YTcSi [P4/nmm, No. 129] by Meep, on r²SCAN → wire-grid polarizer extinction ratio at 365 nm 27.6 dB, transmission of the wire grid at 365 nm 66 %